DFT results

Formula; Symmetry; Case; Method; Bulk modulus [GPa]
ScInN2; P3m1; +3.6% biaxial strain in the (0001) plane; PBEsol; 159
CuTm3GeS7; P63, No. 173; non-spin-polarized; r²SCAN; 69
B2 YRh; Pm-3m, No. 221; -; PBEsol; 121
Al2ScN3; P3m1, No. 156; under uniaxial strain of +1% in the [0001] direction; PBEsol; 172